Task: estimate the mBEEF result for MoSi2-type AlAu₂ (space group I4/mmm, tetragonal).
Answer: formation enthalpy -0.48 eV/atom
Experiment gives AlAu2 (γ) a formation enthalpy of -104.7 kJ/mol.

Q: What does r²SCAN+rVV10 give for C₁₅H₁₁FN₂O₃S (space group P-1, triclinic)?
A: The formation enthalpy is -0.22 eV/atom.

Task: estimate the r2SCAN meta-GGA result for IrCoSe₆ (space group P-1, triclinic).
Answer: formation enthalpy -0.21 eV/atom

Q: What does HSE06 hybrid DFT give for PtPd₃CoMo₅ (space group Pmm2, orthorhombic)?
A: The formation enthalpy is -0.01 eV/atom.

Task: estimate the r2SCAN meta-GGA result for AlPdPt₂ (space group Fmmm, orthorhombic).
Answer: formation enthalpy -0.71 eV/atom

Task: estimate the r2SCAN meta-GGA result for ordered Ba₀.₂₅Sr₀.₇₅Ag (space group Im-3m, cubic).
Answer: formation enthalpy -0.22 eV/atom

Task: estimate the PET-OMAD-S (machine-learned potential) result for InBN₂ (space group R3m, rhombohedral).
Answer: formation enthalpy 0.04 eV/atom

Q: What does HSE06 hybrid DFT give for AuHf₄GeN₂ (space group P-6m2, hexagonal) (remark: doubtful: it includes the strain energy of another functional's geometry)?
A: The formation enthalpy is -1.13 eV/atom.